Sc7Zn2B10 [Cmmm]
functional: DFT (r2SCAN)
volume: 11.8 Å^3/atom

Y3InO [P1]
functional: r2SCAN+rVV10
DOS at the Fermi level: 0.44 per eV per atom

K2UO2F4 [C2/m]
functional: r2SCAN shifted to the HSE06 gap + SOC
direct optical absorption onset E_onset at 1 μm⁻¹: 5.88 eV
computed onset–gap separation (E_onset − E_gap): 1.10 eV
direct optical absorption onset E_onset at 10 μm⁻¹: 6.41 eV
coefficient of direct absorption for 589 nm light: 0.00 per μm
theoretical maximum power conversion efficiency of a 0.5 μm thick solar cell from direct absorption: 0.0 %

Mn2Co2IrPtGa2 [P-4m2]
functional: DFT (r2SCAN)
manganese electric field gradient (Vzz): -0.60 ×10²¹ V/m²
asymmetry parameter η of the Mn EFG tensor: 0.90
unsigned quadrupole coupling constant (QCC) of Mn: 4.78 MHz
frequency of the uppermost Mn NQR line: 1.28 MHz
gallium electric field gradient (Vzz): -1.56 ×10²¹ V/m²
asymmetry parameter η of the Ga EFG tensor: 0.90